First-principles data

- Sb4SSeTe4, sheet, uniaxial strain ε_xx = +1%, x ∥ shortest lattice vector: PBEsol (remark: doubtful) ionization potential 4.94 eV
- HgAg2GeS4(010) surface (space group Pc, #7), outermost layer 2 S, subsurface AgHg, from the bulk band edges: r²SCAN surface ionization potential 5.95 eV
- SnSb2Te4 (space group R-3m), (10-110) surface, ending in Te over Sb, from the bulk band edges: r²SCAN+rVV10 surface ionization potential 4.41 eV
- PtAg2F6(0001) surface (space group R-3, #148), outermost layer 3 F, subsurface Ag, from the bulk band edges: HSE06 surface ionization potential 8.75 eV